DFT results

Pa1 Pu3 Rb3 Se8 (space group R-3m, no. 166); r2SCAN+rVV10; saturation magnetization: 0.37 T
Cr1 Mn1 Nb1 Ta1 (space group P4mm, no. 99); DFT-r2SCAN; saturation magnetization: 0.14 T; spin polarization at E$_F$: -47 %
FeCo5Ge3 (space group P63/mcm); DFT-r2SCAN; saturation magnetization: 0.50 T; spin polarization at E$_F$: -36 %
B1 Cl1 Eu2 N2 (space group R-3m, no. 166); DFT-r2SCAN; saturation magnetization: 1.38 T; spin polarization at E$_F$: 100 %
Sc3Zn (space group Imma); DFT-r2SCAN; saturation magnetization: 0.097 T; spin polarization at E$_F$: 56 %
Ca5 Mn3 O24 Ti5 Y3 (space group P1, no. 1); r2SCAN+U; saturation magnetization: 0.31 T
Li4 Np3 Se8 Y1 (space group R-3m, no. 166); DFT-r2SCAN; saturation magnetization: 0.36 T
F6 Ge1 Mn1 Na2 (space group R3, no. 146); r2SCAN+U; saturation magnetization: 0.43 T
Cr1 Cs2 O12 Pu3 (space group C2/m, no. 12); r2SCAN+U; saturation magnetization: 0.30 T
Cl4 Cs2 Pu1 (space group I4/mmm, no. 139); r2SCAN+rVV10; saturation magnetization: 0.27 T; spin polarization at E$_F$: 98 %
Ba4 Hg1 In1 (space group P4/mmm, no. 123); DFT-r2SCAN; saturation magnetization: 0.010 T; spin polarization at E$_F$: -4 %
C1 Ga1 Hf1 Ti2 (space group P4/mmm, no. 123); DFT-r2SCAN; saturation magnetization: 0.14 T; spin polarization at E$_F$: 4 %